Computed values

Calculations on Ni3InN (space group Pm-3m, no. 221) with HSE06 + SOC yield a undoped conductivity over relaxation time (300 K) of 300 ×10¹⁸ per Ω m s, a undoped conductivity over relaxation time (600 K) of 300 ×10¹⁸ per Ω m s and a undoped conductivity over relaxation time (900 K) of 300 ×10¹⁸ per Ω m s.
Calculations on SmMgTl (space group P-62m, no. 189) with r2SCAN + SOC (remark: The undoped crystal's own electrons and holes change the coefficient by 10 μV/K or more up to 10²⁰ per cm³ at 300 K, up to 10²⁰ at 600 K and up to 10²¹ at 900 K, and the second set's often at heavier doping and lower temperature too. Those values, of which some even have their sign reversed, hang on the overlap, and on giving electrons and holes the same relaxation time. r2SCAN can close a real gap. In the DFT code and without spin-orbit coupling, HSE06 gives these bands no gap) yield a undoped conductivity over relaxation time (300 K) of 20 ×10¹⁸ per Ω m s, a undoped conductivity over relaxation time (600 K) of 23 ×10¹⁸ per Ω m s and a undoped conductivity over relaxation time (900 K) of 28 ×10¹⁸ per Ω m s.
Calculations on TeSe (space group P1, no. 1) with r2SCAN + SOC (remark: The undoped crystal's own electrons and holes change the coefficient by 10 μV/K or more up to 10¹⁸ per cm³ at 600 K and up to 10¹⁹ at 900 K, and the second set's often at heavier doping and lower temperature too. Those values hang on the gap, and on giving electrons and holes the same relaxation time. r2SCAN usually makes a gap too narrow. HSE06 gives these bands a gap of 0.86 eV) yield a undoped conductivity over relaxation time (third, 300 K) of 3.3e-05 ×10¹⁸ per Ω m s, a undoped conductivity over relaxation time (third, 600 K) of 0.020 ×10¹⁸ per Ω m s and a undoped conductivity over relaxation time (third, 900 K) of 0.24 ×10¹⁸ per Ω m s.
Calculations on ordered HgGe0.5Si0.5As2 (space group I-4, no. 82) with r2SCAN + SOC (remark: The undoped crystal's own electrons and holes change the coefficient by 10 μV/K or more up to 10¹⁹ per cm³ at 300 K, up to 10¹⁹ at 600 K and up to 10²⁰ at 900 K, and the second set's often at heavier doping and lower temperature too. Those values, of which some even have their sign reversed, hang on the gap, and on giving electrons and holes the same relaxation time. r2SCAN usually makes a gap too narrow) yield a undoped conductivity over relaxation time (a, 300 K) of 0.37 ×10¹⁸ per Ω m s, a undoped conductivity over relaxation time (a, 600 K) of 1.3 ×10¹⁸ per Ω m s, a undoped conductivity over relaxation time (a, 900 K) of 2.5 ×10¹⁸ per Ω m s, a undoped conductivity over relaxation time (c, 300 K) of 0.83 ×10¹⁸ per Ω m s, a undoped conductivity over relaxation time (c, 600 K) of 2.0 ×10¹⁸ per Ω m s and a undoped conductivity over relaxation time (c, 900 K) of 3.4 ×10¹⁸ per Ω m s.
With HSE06 + SOC, we obtain for Ag3AsO4 (space group R3c) a undoped conductivity over relaxation time (900 K) of 0.0023 ×10¹⁸ per Ω m s.
Calculations on In2GeTe (space group I-42d) with r2SCAN + SOC (remark: The undoped crystal's own electrons and holes change the coefficient by 10 μV/K or more up to 10¹⁸ per cm³ at 300 K, up to 10¹⁹ at 600 K and up to 10¹⁹ at 900 K, and the second set's often at heavier doping and lower temperature too. Those values, of which some even have their sign reversed, hang on the gap, and on giving electrons and holes the same relaxation time. r2SCAN usually makes a gap too narrow. HSE06 gives these bands a gap of 0.36 eV) yield a undoped conductivity over relaxation time (a, 300 K) of 0.091 ×10¹⁸ per Ω m s, a undoped conductivity over relaxation time (a, 600 K) of 0.57 ×10¹⁸ per Ω m s, a undoped conductivity over relaxation time (a, 900 K) of 1.3 ×10¹⁸ per Ω m s, a undoped conductivity over relaxation time (c, 300 K) of 0.072 ×10¹⁸ per Ω m s, a undoped conductivity over relaxation time (c, 600 K) of 0.46 ×10¹⁸ per Ω m s and a undoped conductivity over relaxation time (c, 900 K) of 1.1 ×10¹⁸ per Ω m s.
With r2SCAN + SOC, we obtain for Sc4O4Se3 (space group Amm2, no. 38) (remark: The undoped crystal's own electrons and holes change the coefficient by 10 μV/K or more up to 10¹⁸ per cm³ at 900 K, and the second set's often at heavier doping and lower temperature too. Those values hang on the gap, and on giving electrons and holes the same relaxation time. r2SCAN usually makes a gap too narrow. HSE06 gives these bands a gap of 1.39 eV) a undoped conductivity over relaxation time (a, 600 K) of 0.0074 ×10¹⁸ per Ω m s, a undoped conductivity over relaxation time (a, 900 K) of 0.27 ×10¹⁸ per Ω m s, a undoped conductivity over relaxation time (b, 600 K) of 0.0012 ×10¹⁸ per Ω m s and a undoped conductivity over relaxation time (b, 900 K) of 0.036 ×10¹⁸ per Ω m s.
Calculations on K2CuVSe4 (space group Fddd, no. 70) with r2SCAN + SOC (remark: The undoped crystal's own electrons and holes change the coefficient by 10 μV/K or more up to 10¹⁸ per cm³ at 900 K, and the second set's often at heavier doping and lower temperature too. Those values hang on the gap, and on giving electrons and holes the same relaxation time. r2SCAN usually makes a gap too narrow) yield a undoped conductivity over relaxation time (a, 600 K) of 0.00034 ×10¹⁸ per Ω m s, a undoped conductivity over relaxation time (a, 900 K) of 0.024 ×10¹⁸ per Ω m s, a undoped conductivity over relaxation time (b, 600 K) of 0.00014 ×10¹⁸ per Ω m s, a undoped conductivity over relaxation time (b, 900 K) of 0.0078 ×10¹⁸ per Ω m s, a undoped conductivity over relaxation time (c, 600 K) of 1.8e-05 ×10¹⁸ per Ω m s and a undoped conductivity over relaxation time (c, 900 K) of 0.0012 ×10¹⁸ per Ω m s.
Calculations on Ba2ZnAsN (space group P21/m, no. 11) with HSE06 + SOC yield a undoped conductivity over relaxation time (900 K) of 0.0056 ×10¹⁸ per Ω m s.
Calculations on BaPd(SO4)2 (space group C2/m, no. 12) with r2SCAN + SOC (remark: The undoped crystal's own electrons and holes change the coefficient by 10 μV/K or more up to 10¹⁸ per cm³ at 900 K, and the second set's often at heavier doping and lower temperature too. Those values hang on the gap, and on giving electrons and holes the same relaxation time. r2SCAN usually makes a gap too narrow. HSE06 gives these bands a gap of 3.32 eV; The holes are so heavy that they may hop rather than move in bands, which the calculation assumes) yield a undoped conductivity over relaxation time (900 K) of 0.0010 ×10¹⁸ per Ω m s.
Calculations on Sr2GeTe2S2 (space group P21/m) with r2SCAN + SOC (remark: The undoped crystal's own electrons and holes change the coefficient by 10 μV/K or more up to 10¹⁸ per cm³ at 600 K and up to 10¹⁹ at 900 K, and the second set's often at heavier doping and lower temperature too. Those values hang on the gap, and on giving electrons and holes the same relaxation time. r2SCAN usually makes a gap too narrow. HSE06 gives these bands a gap of 0.99 eV) yield a undoped conductivity over relaxation time (third, 300 K) of 3.9e-06 ×10¹⁸ per Ω m s, a undoped conductivity over relaxation time (third, 600 K) of 0.0040 ×10¹⁸ per Ω m s and a undoped conductivity over relaxation time (third, 900 K) of 0.049 ×10¹⁸ per Ω m s.
With HSE06 + SOC, we obtain for monoclinic GeP a undoped conductivity over relaxation time (best conducting, 600 K) of 0.00027 ×10¹⁸ per Ω m s, a undoped conductivity over relaxation time (best conducting, 900 K) of 0.018 ×10¹⁸ per Ω m s, a undoped conductivity over relaxation time (second, 600 K) of 0.00015 ×10¹⁸ per Ω m s, a undoped conductivity over relaxation time (second, 900 K) of 0.011 ×10¹⁸ per Ω m s, a undoped conductivity over relaxation time (third, 600 K) of 0.00012 ×10¹⁸ per Ω m s and a undoped conductivity over relaxation time (third, 900 K) of 0.0069 ×10¹⁸ per Ω m s.
Calculations on SrSnS2 (space group P21/c, no. 14) with HSE06 + SOC yield a undoped conductivity over relaxation time (best conducting, 900 K) of 0.00014 ×10¹⁸ per Ω m s, a undoped conductivity over relaxation time (second, 900 K) of 6.3e-05 ×10¹⁸ per Ω m s and a undoped conductivity over relaxation time (third, 900 K) of 6e-05 ×10¹⁸ per Ω m s.